{"compound": "Mg2Sr6N", "space_group": "Fm-3m, #225", "method": "DFT-r2SCAN", "strontium 4d density of states at the Fermi energy per eV per strontium atom": 0.81, "nitrogen 2p density of states at the Fermi energy per eV per nitrogen atom": 0.042}
{"compound": "Ni8Si2P", "space_group": "Immm", "method": "DFT-r2SCAN", "nickel 3d density of states at the Fermi energy per eV per nickel atom": 0.50, "silicon 3p density of states at the Fermi energy per eV per silicon atom": 0.17, "phosphorus 3p density of states at the Fermi energy per eV per phosphorus atom": 0.38}
{"compound": "PdRh3Ti4", "space_group": "Pmma, #51", "method": "DFT-r2SCAN", "titanium 3d density of states at the Fermi energy per eV per titanium atom": 1.10, "rhodium 4d density of states at the Fermi energy per eV per rhodium atom": 0.37, "palladium 4d density of states at the Fermi energy per eV per palladium atom": 0.24}
{"compound": "PtCu2Zn5", "space_group": "I4/mmm", "method": "DFT-r2SCAN", "platinum 5d density of states at the Fermi energy per eV per platinum atom": 0.20, "copper 3d density of states at the Fermi energy per eV per copper atom": 0.066, "zinc 3d density of states at the Fermi energy per eV per zinc atom": 0.007}
{"compound": "SnIn2MgBa", "space_group": "Imm2, #44", "method": "DFT-r2SCAN", "barium 5d density of states at the Fermi energy per eV per barium atom": 0.24, "indium 5s density of states at the Fermi energy per eV per indium atom": 0.069, "indium 5p density of states at the Fermi energy per eV per indium atom": 0.24, "tin 5s density of states at the Fermi energy per eV per tin atom": 0.067, "tin 5p density of states at the Fermi energy per eV per tin atom": 0.20}
{"compound": "AuTi3C", "space_group": "Pm-3m, #221", "method": "DFT-r2SCAN", "titanium 3d density of states at the Fermi energy per eV per titanium atom": 0.56, "gold 5d density of states at the Fermi energy per eV per gold atom": 0.10, "carbon 2p density of states at the Fermi energy per eV per carbon atom": 0.037}
{"compound": "Cu2Y6N", "space_group": "P21/c, #14", "method": "DFT-r2SCAN", "yttrium 4d density of states at the Fermi energy per eV per yttrium atom": 1.00, "copper 3d density of states at the Fermi energy per eV per copper atom": 0.091, "nitrogen 2p density of states at the Fermi energy per eV per nitrogen atom": 0.076}
{"compound": "Nb8HfB12", "space_group": "Immm, #71", "method": "DFT-r2SCAN", "hafnium 5d density of states at the Fermi energy per eV per hafnium atom": 0.22, "niobium 4d density of states at the Fermi energy per eV per niobium atom": 0.49, "boron 2p density of states at the Fermi energy per eV per boron atom": 0.064}
{"compound": "Fe8TiZr3", "space_group": "R3m, #160", "method": "DFT-r2SCAN", "zirconium 4d density of states at the Fermi energy per eV per zirconium atom": 0.57, "titanium 3d density of states at the Fermi energy per eV per titanium atom": 0.62, "iron 3d density of states at the Fermi energy per eV per iron atom": 0.43}
{"compound": "Sn2GaPt2RhY3", "space_group": "Amm2, #38", "method": "DFT-r2SCAN", "tin 5p density of states at the Fermi energy per eV per tin atom": 0.39}
{"compound": "Co2CrCa4C5", "space_group": "C2/m, #12", "method": "DFT-r2SCAN", "calcium 3d density of states at the Fermi energy per eV per calcium atom": 0.16, "chromium 3d density of states at the Fermi energy per eV per chromium atom": 0.61, "cobalt 3d density of states at the Fermi energy per eV per cobalt atom": 0.69, "carbon 2p density of states at the Fermi energy per eV per carbon atom": 0.18}
{"compound": "GaBa8N2", "space_group": "C2/m, #12", "method": "r²SCAN+rVV10", "barium 5d density of states at the Fermi energy per eV per barium atom": 0.28, "gallium 4s density of states at the Fermi energy per eV per gallium atom": 0.006, "gallium 4p density of states at the Fermi energy per eV per gallium atom": 0.64, "nitrogen 2p density of states at the Fermi energy per eV per nitrogen atom": 0.061}
{"compound": "Pt4Pd3V", "space_group": "I4/mmm, #139", "method": "DFT-r2SCAN", "vanadium 3d density of states at the Fermi energy per eV per vanadium atom": 1.45, "palladium 4d density of states at the Fermi energy per eV per palladium atom": 1.23, "platinum 5d density of states at the Fermi energy per eV per platinum atom": 1.04}
{"compound": "Sr3Ge5", "space_group": "Cmcm", "method": "DFT-r2SCAN", "strontium 4d density of states at the Fermi energy per eV per strontium atom": 0.40, "germanium 4s density of states at the Fermi energy per eV per germanium atom": 0.026, "germanium 4p density of states at the Fermi energy per eV per germanium atom": 0.36}
{"compound": "Fe3GeN", "space_group": "P-4m2, #115", "method": "DFT-r2SCAN", "iron 3d density of states at the Fermi energy per eV per iron atom": 0.61, "germanium 4s density of states at the Fermi energy per eV per germanium atom": 0.050, "germanium 4p density of states at the Fermi energy per eV per germanium atom": 0.20, "nitrogen 2p density of states at the Fermi energy per eV per nitrogen atom": 0.091}
{"compound": "Zn2AgRu", "space_group": "P4/mmm, #123", "method": "DFT-r2SCAN", "ruthenium 4d density of states at the Fermi energy per eV per ruthenium atom": 1.03, "silver 4d density of states at the Fermi energy per eV per silver atom": 0.034, "zinc 3d density of states at the Fermi energy per eV per zinc atom": 0.016}
{"compound": "Ga10NiCe2", "space_group": "I4/mmm, #139", "method": "DFT-r2SCAN", "cerium 5d density of states at the Fermi energy per eV per cerium atom": 0.20, "cerium 4f density of states at the Fermi energy per eV per cerium atom": 0.35, "nickel 3d density of states at the Fermi energy per eV per nickel atom": 0.23, "gallium 4s density of states at the Fermi energy per eV per gallium atom": 0.042, "gallium 4p density of states at the Fermi energy per eV per gallium atom": 0.12}
{"compound": "LaMg3Pt2", "space_group": "Immm", "method": "DFT-r2SCAN", "lanthanum 5d density of states at the Fermi energy per eV per lanthanum atom": 0.87, "lanthanum 4f density of states at the Fermi energy per eV per lanthanum atom": 0.080, "platinum 5d density of states at the Fermi energy per eV per platinum atom": 0.12}
{"compound": "BiSn2Ba8", "space_group": "C2/m, #12", "method": "DFT-r2SCAN", "barium 5d density of states at the Fermi energy per eV per barium atom": 0.32, "tin 5s density of states at the Fermi energy per eV per tin atom": 0.007, "tin 5p density of states at the Fermi energy per eV per tin atom": 0.074, "bismuth 6s density of states at the Fermi energy per eV per bismuth atom": 0.010, "bismuth 6p density of states at the Fermi energy per eV per bismuth atom": 0.034}
{"compound": "Am2PbO2", "space_group": "I4/mmm, #139", "method": "DFT-r2SCAN", "lead 6s density of states at the Fermi energy per eV per lead atom": 0.064, "lead 6p density of states at the Fermi energy per eV per lead atom": 0.62, "americium 6d density of states at the Fermi energy per eV per americium atom": 0.19, "americium 5f density of states at the Fermi energy per eV per americium atom": 1.22, "oxygen 2p density of states at the Fermi energy per eV per oxygen atom": 0.12}
{"compound": "Zn2Cu3Ni3", "space_group": "Pmmm, #47", "method": "DFT-r2SCAN", "nickel 3d density of states at the Fermi energy per eV per nickel atom": 0.62, "copper 3d density of states at the Fermi energy per eV per copper atom": 0.074, "zinc 3d density of states at the Fermi energy per eV per zinc atom": 0.014}
{"compound": "IrLa4S3", "space_group": "Cmmm, #65", "method": "r²SCAN+rVV10", "lanthanum 5d density of states at the Fermi energy per eV per lanthanum atom": 0.95, "lanthanum 4f density of states at the Fermi energy per eV per lanthanum atom": 0.097, "iridium 5d density of states at the Fermi energy per eV per iridium atom": 0.25, "sulfur 3p density of states at the Fermi energy per eV per sulfur atom": 0.059}
{"compound": "LiAuAl", "space_group": "P63/mmc", "method": "DFT-r2SCAN", "gold 5d density of states at the Fermi energy per eV per gold atom": 0.070, "aluminum 3p density of states at the Fermi energy per eV per aluminum atom": 0.45}
{"compound": "Rh4BaAs12", "space_group": "Im-3, #204", "method": "DFT-r2SCAN", "barium 5d density of states at the Fermi energy per eV per barium atom": 0.17, "rhodium 4d density of states at the Fermi energy per eV per rhodium atom": 0.71, "arsenic 4s density of states at the Fermi energy per eV per arsenic atom": 0.10, "arsenic 4p density of states at the Fermi energy per eV per arsenic atom": 0.25}